Calculated properties

crystal; symmetry; case; functional; Γ_4ph/Γ_total of heat-carrying phonons at 300 K (r2SCAN+U, BTE) [%]; phonon mean free path at 50% cumulative lattice thermal conductivity at 300 K (BTE, r2SCAN+U) [nm]
AlCrCl6; C2, #5; -; r2SCAN+U+rVV10; 6.1; 34.2
dolomite-type MnSn(BO3)2; -; temperature: 300; r2SCAN+U; 4.4; 50.6
Cu13Mg6Co3RhSb3O26; R3; temperature: 300, grain: 50; r2SCAN+U; 15.4; 273.3
NiPtO3; R-3; temperature: 300; r2SCAN+U; 4.4; 130.5